Computed values

Q: What does optB88-vdW give for Mg₂SiSe₄ in #227?
A: The energy of formation is -0.88 eV/atom.

Task: estimate the r²SCAN result for K₂PdO₂ in #36.
Answer: onset of strong absorption (10 per μm) 3.775 eV, refractive index at 589 nm 2.273, refractive index at 193 nm 0.976 and extinction coefficient at 193 nm 0.990

Q: What does r2SCAN+U give for Ac₄Ti₄O₁₁ in #6?
A: The electrons per atom (filled shells, O 2p) is 4.8 and the band centre from the valence band top (filled shells, O 2p) is -5.70 eV.

Task: estimate the r2SCAN+U result for Ce₃O₄Br in #63.
Answer: field gradient Vzz (Br) 5.19 ×10²¹ V/m², field gradient's asymmetry (Br) 0.90, quadrupole coupling size (Br) 38.8 MHz and highest NQR line (Br) 21.8 MHz

Q: What does HSE06 give for Rb₃Bi₂UTe₆ in #12?
A: The theoretical band gap is 1.50 eV.

Q: What does HSE06 + SOC give for a GaAsP (62.5% P)/Al₀.₅₆₂₅Ga₀.₄₃₇₅As₀.₀₆₂₅P₀.₉₃₇₅ heterostructure, (001) orientation, at the in-plane lattice constant of GaP?
A: The electron barrier from the first layer into the second is -0.324 eV, the hole barrier from the first layer into the second is 0.579 eV, the theoretical first layer's gap is 1.890 eV and the theoretical second layer's gap is 2.145 eV.

Q: What does r²SCAN give for NdAuSn in #194?
A: The reflectance (450 nm) is 37 %, the reflectance (550 nm) is 47 %, the reflectance (633 nm) is 53 % and the reflectance (650 nm) is 54 %.

Task: estimate the r2SCAN+rVV10 result for C7H15NO10Zn in P-1.
Answer: electron density of states mass 8.1 m_e, effective density of conduction states at 300 K 5.8e+20 per cm³, distance to the next conduction band 0.10 eV, hole mass 16 m_e, hole density of states mass 16 m_e and effective density of valence states at 300 K 1.5e+21 per cm³

Q: What does HSE06 give for SmBr₃ in #63 (remark: 4f levels left out)?
A: The theoretical least direct gap is 3.90 eV and the theoretical band gap with spin-orbit coupling is 3.57 eV.

Task: estimate the r2SCAN+rVV10 result for RuO(NO3)2 in P21/c.
Answer: largest atomic moment 0.49 μB, magnetisation 0.00 T and lead of parallel spins over the best other order -40 meV per magnetic atom

Task: estimate the PET-OMat-S (machine-learned potential) result for Zr₈V in #139 (-3% biaxial strain in the (001) plane).
Answer: volume 21.9 Å³/atom

Q: What does r2SCAN with HSE06 band edges give for a substitutional zirconium impurity at the scandium site (Zr_{Sc}) in Sr₃Sc₂O₆ in #139 (remark: further charges may be stable)?
A: The unpaired electrons (charge +1) is 0.00 and the unpaired electrons (charge 0) is 1.

Task: estimate the r2SCAN+rVV10 with HSE06 band edges result for a substitutional arsenic impurity at the selenium site (As_{Se}) in BaSe₂ in #15.
Answer: transition level above valence band (+1/0) 0.28 eV, transition level below conduction band (+1/0) 1.36 eV, transition level above valence band (0/-1) 1.15 eV and transition level below conduction band (0/-1) 0.49 eV

Q: What does r2SCAN + SOC give for electrons in 1T-ZrSe2 in P-3m1 (remark: The undoped crystal's own electrons and holes change the coefficient by 10 μV/K or more up to 10¹⁹ per cm³ at 600 K and up to 10¹⁹ at 900 K, and the second set's often at heavier doping and lower temperature too. Those values hang on the gap, and on giving electrons and holes the same relaxation time. r2SCAN usually makes a gap too narrow. HSE06 gives these bands a gap of 0.80 eV)?
A: The Seebeck coefficient at 300 K (doping 1e+18 per cm³) is -564 μV/K, the Seebeck coefficient at 300 K (doping 1e+19 per cm³) is -367 μV/K, the Seebeck coefficient at 300 K (doping 1e+20 per cm³) is -184 μV/K and the Seebeck coefficient at 300 K (doping 1e+21 per cm³) is -70 μV/K.

Q: What does r²SCAN give for CsGd₂Ru₆Si₄As₂ in #139?
A: The density is 7.50 g/cm³, the energy above competing phases is 16 meV/atom, the cohesive energy is 5.53 eV/atom and the states at Fermi level is 0.30 per eV per atom.

Task: estimate the r²SCAN result for CaAg₂O₄ in #88.
Answer: volume 12.7 Å³/atom

Task: estimate the r²SCAN result for Cu₂Pt in #63.
Answer: density 13.82 g/cm³, mean distance to the nearest neighbour 2.592 Å, lattice constant a 7.889 Å, lattice constant b 4.516 Å, lattice constant c 4.346 Å and mean distance from the Pt site to its 12 nearest neighbours 2.638 Å

Q: What does PET-OMAD-S (machine-learned potential) give for Rb₃TeF in #221 (+1% biaxial strain in the (001) plane)?
A: The lowest optical phonon at the zone centre (negative if imaginary) is 41.54 cm⁻¹.

Task: estimate the AM05 result for KCd₂AlS₄ in #121.
Answer: hole mass (harmonic mean over directions) 1.250 m_e

Task: estimate the r²SCAN result for a-Fe-Co-B (34 at.% Co and 15 at.% B, balance Fe) (remark: a learned potential made the glass; this method failed its lab check).
Answer: vibrational thermal conductivity at 300 K 0.94 W/(m K)

Q: What does LDA give for Te₂As₂S in #166?
A: The mean electron mass is 0.08 m_e.

Q: What does r2SCAN+rVV10 give for C₂H₁₀N₂O₁₂S₄Zn₃ in #15?
A: The vibrational free energy (50 K) is 162 meV/atom, the vibrational free energy (100 K) is 160 meV/atom, the vibrational free energy (200 K) is 152 meV/atom, the vibrational free energy (298 K) is 138 meV/atom, the vibrational free energy (600 K) is 72 meV/atom and the vibrational free energy (1000 K) is -58 meV/atom.

Q: What does r2SCAN+rVV10 give for melt-quenched amorphous Si₂₉.₉La₈.₄O₄₀.₁N₂₁.₆ (remark: a learned potential made the glass; this method failed its lab check; its conductivities tend to be low)?
A: The Allen-Feldman thermal conductivity at 300 K is 0.773 W/(m K) and the thermal diffusivity at 300 K is 0.404 mm²/s.

Q: What does r2SCAN + SOC give for CaMg₂Ni₉ in #166?
A: The magnetic anisotropy constant is 0.24 MJ/m³, the magnetic anisotropy energy is 0.026 meV per magnetic atom, the magnetic anisotropy field is 2.2 T, the magnetic hardness parameter is 2.01, the bound on the energy product is 15 kJ/m³ and the spin magnetisation is 0.27 T.